| Formula | Symmetry | Method | Result |
|---|---|---|---|
| Sr₂LaTaO₆ | P4/mmm | PW91 | cell volume V (Z = 1) 164.9 Å³ |
| C₂₄H₃₂N₂O₄ | P1̄ | r2SCAN+rVV10 | cell volume V (Z = 1) 515.2 Å³; volume per atom 8.310 Å³ |
| AuZn₃ | Pm3̄m | PBE | cell volume V 61.92 Å³; number of formula units Z 1; volume per atom 15.48 Å³ |
| HfCuRhIn | F4̄3m | LDA | cell volume V 252.8 Å³; number of formula units Z 4; volume per atom 15.80 Å³ |
| Sr3Ti2ZrO9 | P-3m1 | rigid-ion Morse (force field) | cell volume V 191.9 Å³; number of formula units Z 1; volume per atom 12.79 Å³ |
| spinel CdAl₂O₄ | - | PBEsol | cell volume V (Z = 8) 592.0 Å³ |
| ordered PbSnSe₀.₅STe₀.₅ | Amm2 | rVV10 | cell volume V (16 atoms) 461.8 Å³ |
| LuOCl | P4/nmm | SevenNet-0 (machine-learned potential) | cell volume V 113.6 Å³; number of formula units Z 2 |
| CaGeBr₄ | C2/m | r2SCAN+rVV10 | cell volume V 367.6 Å³; number of formula units Z 2 |
| SrB₆ | Pm3̄m | r2SCAN | cell volume V (Z = 1) 73.59 Å³ |
| Tm₃PbSi | Pm3̄m | PBEsol | cell volume V (5 atoms) 151.8 Å³; volume per atom 30.35 Å³ |
| Na₂TlAcBr₆ | R3 | r2SCAN+rVV10 | cell volume V (hexagonal axes, Z = 3) 1026 Å³ |
| ordered PbS₀.₂Te₀.₂Se₀.₆ | Imm2 | r2SCAN | cell volume V 600.0 Å³; number of atoms in the cell 20; volume per atom 30.00 Å³ |
| Ge₃C | P3m1 | LDA | cell volume V 134.9 Å³; number of atoms in the cell 8 |
| Hf₃InP | Cmcm | MACE-MPA-0 (machine-learned potential) | cell volume V (Z = 4) 413.7 Å³ |
| Na₂HCl | P4/mmm | LDA | cell volume V 72.87 Å³; number of formula units Z 1 |
| Li2W3O10 | C2 | PBE | cell volume V 939.6 Å³; number of atoms in the cell 30; volume per atom 31.32 Å³ |
| Ca₂ZnNi₂ | Immm | HSE06 | cell volume V 194.3 Å³; number of atoms in the cell 10; volume per atom 19.43 Å³ |
| AgCuS | Cmcm | r2SCAN | cell volume V 220.0 Å³; number of atoms in the cell 12; volume per atom 18.33 Å³ |
| Cd2AsBr | Pmc21 | r2SCAN+rVV10 | cell volume V 236.6 Å³; number of atoms in the cell 8; volume per atom 29.58 Å³ |
| Mo₈Pd | I4/mmm | r2SCAN | cell volume V 281.8 Å³; number of formula units Z 2; volume per atom 15.65 Å³ |
| Li₃PS₂O₂ | Fmm2 | PBEsol | cell volume V 441.0 Å³; number of formula units Z 4; volume per atom 13.78 Å³ |
| YAlO₃ | I4/mcm | PBE | cell volume V (Z = 4) 206.0 Å³ |
| CH₇Al₃O | P1̄ | rVV10 | cell volume V 333.0 Å³; number of formula units Z 2; volume per atom 13.87 Å³ |